With GFN1-xTB (tight binding), we obtain for Ge$_{2}$Si (I$\bar{4}$m2) a cell volume (12 atoms) of 282.4 Å³ and a volume per atom of 23.53 Å³.
With r²SCAN+rVV10, we obtain for Au$_{3}$BaNi$_{2}$ (P6/mmm) a cell volume (Z = 1) of 112.5 Å³ and a volume per atom of 18.75 Å³.
Calculations on Al$_{2}$BeS$_{4}$ (I$\bar{4}$2m) with HSE06 yield a cell volume of 268.9 Å³ and a number of formula units Z of 2.
Calculations on Br$_{3}$Ga (P2$_{1}$/c) with PBE yield a cell volume of 706.9 Å³ and a number of atoms in the cell of 16.
Calculations on AsGePPbSn (P1) with optB86b-vdW yield a cell volume (Z = 1) of 134.1 Å³ and a volume per atom of 26.83 Å³.
Calculations on Cd$_{3}$S$_{2}$Se (Immm) with r2SCAN yield a cell volume (Z = 2) of 254.0 Å³.
Calculations on ordered CdSe$_{0.25}$Te$_{0.75}$ (R3m) with PET-OMat-S (machine-learned potential) yield a cell volume (hexagonal axes) of 832.6 Å³ and a number of atoms in the cell of 24.
With HSE12, we obtain for Zr2Hf4SeS (Amm2) a cell volume of 313.5 Å³ and a number of atoms in the cell of 16.
Calculations on FeMn$_{2}$O$_{6}$V (P4/mmm) with PBEsol yield a cell volume (Z = 1) of 102.2 Å³.
With PBE, we obtain for cubic Mg$_{2}$Sn a cell volume (Z = 4) of 318.0 Å³ and a volume per atom of 26.50 Å³.
Calculations on TiIrCo4 (F-43m) with PBEsol yield a cell volume (Z = 4) of 281.0 Å³.
Calculations on Ag$_{2}$NbO$_{6}$Ta (R3) with PBE yield a cell volume (hexagonal axes) of 375.6 Å³ and a number of formula units Z of 3.
Calculations on Au$_{4}$Cu$_{3}$Ni$_{2}$Sn$_{3}$ (P3m1) with r2SCAN yield a cell volume (12 atoms) of 202.4 Å³.
With PET-OMAD-S+D3(BJ) (machine-learned potential), we obtain for Ba$_{4}$MgSe$_{5}$ (R$\bar{3}$m) a cell volume (hexagonal axes, Z = 3) of 918.2 Å³.
Calculations on K2Cd3Te4 (Pnma) with r²SCAN+rVV10 yield a cell volume of 1247 Å³ and a number of formula units Z of 4.
With PBEsol, we obtain for Mo$_{3}$TaTi$_{2}$ (P4mm) a cell volume (6 atoms) of 94.68 Å³.
With LDA, we obtain for S$_{5}$Sb$_{2}$ (C2/c) a cell volume (28 atoms) of 632.0 Å³.
With r2SCAN, we obtain for Al$_{3}$As$_{4}$In$_{3}$P$_{2}$ (P3m1) a cell volume of 296.5 Å³ and a number of formula units Z of 1.
Calculations on Ru12Al2Ga (I4/m) with r2SCAN yield a cell volume of 411.0 Å³ and a number of atoms in the cell of 30.
With AM05, we obtain for HfS (I41md) a cell volume of 132.4 Å³ and a number of formula units Z of 4.
With r2SCAN, we obtain for BBaPRu$_{2}$ (I4mm) a cell volume of 188.3 Å³ and a number of atoms in the cell of 10.
Calculations on PdW$_{2}$ (P4/nmm) with PBEsol yield a cell volume (Z = 2) of 91.60 Å³.
With r2SCAN, we obtain for Cs2(UO2)2(SO4)3 (P-421m) a cell volume (46 atoms) of 768.7 Å³.
With PET-OMat-S (machine-learned potential), we obtain for SrPd2Ga3 (P6/mmm) a cell volume (Z = 1) of 116.0 Å³.
Calculations on Al$_{2}$AsGaIn$_{3}$N$_{3}$P$_{2}$ (P1) with PET-OMat-S (machine-learned potential) yield a cell volume (Z = 1) of 219.3 Å³ and a volume per atom of 18.28 Å³.
With LDA, we obtain for Cs2CuCl4 (Pnma) a cell volume (28 atoms) of 809.8 Å³.
Calculations on Al$_{4}$CoCu$_{4}$Ni (Cm) with PBEsol yield a cell volume (20 atoms) of 257.6 Å³ and a volume per atom of 12.88 Å³.
With HSE06, we obtain for BaS$_{4}$Se$_{2}$Ta$_{2}$ (Cm) a cell volume of 502.2 Å³ and a number of atoms in the cell of 18.
With PET-OMat-S (machine-learned potential), we obtain for GeLaNPt (P4/nmm) a cell volume of 142.7 Å³, a number of atoms in the cell of 8 and a volume per atom of 17.83 Å³.
With PET-OMat-S+D3(BJ) (machine-learned potential), we obtain for tetragonal BaO2 (I4/mmm) a cell volume (Z = 2) of 101.2 Å³.
With r2SCAN, we obtain for AlGa$_{3}$N$_{5}$Tl (R3m) a cell volume (hexagonal axes, 30 atoms) of 368.9 Å³.
Calculations on Al$_{2}$Co$_{4}$GeIn (Pmmm) with PBEsol yield a cell volume (8 atoms) of 98.10 Å³ and a volume per atom of 12.26 Å³.